Calculations on the zinc-blende GaP (110) surface [F$\bar{4}$3m, No. 216] (3.9 Å film) with rSCAN yield an E$_{vac}$ − E$_{CBM}$ of 3.78 eV. When the (110) surface of GaP (F-43m) is measured, the surface electron affinity is 3.45 eV (single crystal, (110) face, cleaved surface, approximate preliminary value, photoemission).